Simulation summary

compound; case; theory; full width at half height of the defect luminescence band at 300 K [eV]; Huang-Rhys factor of the defect
zinc blende InP; tin-for-phosphorus substitution (Sn_P); the study of a defect (r²SCAN+rVV10, along one configuration coordinate); 0.27; 9.9